Calculated properties

Task: estimate the SevenNet-l3i5 (machine-learned potential) result for BaCaScTiO6 (F-43m).
Answer: enthalpy of formation -2.92 eV/atom

Task: estimate the r2SCAN+rVV10 result for Fr₃OI (P6₃/mmc).
Answer: enthalpy of formation -1.43 eV/atom

Task: estimate the PBEsol result for SnCs₂BrCl₃I₂ (Cm).
Answer: enthalpy of formation -1.39 eV/atom

Q: What does LDA give for ordered Cd₀.₂Zn₀.₈S₀.₄Se₀.₆ (R3m) (remark: doubtful: it includes the strain energy of another functional's geometry)?
A: The enthalpy of formation is -0.71 eV/atom.

Task: estimate the rev-vdW-DF2 result for Sn₃W₂S₂Se₈ (P3m1).
Answer: enthalpy of formation -0.27 eV/atom

Task: estimate the r2SCAN result for Al₄CuPd₃ (R3).
Answer: enthalpy of formation -0.76 eV/atom

Task: estimate the r2SCAN result for Al₃YLa₁₂ (P4/mmm).
Answer: enthalpy of formation -0.14 eV/atom

Task: estimate the HSE06 result for β-SnWO₄.
Answer: enthalpy of formation -1.84 eV/atom
As measured, SnWO4 (phase not stated) has a formation enthalpy of -1163 kJ/mol, or -2.009 eV/atom (298 K).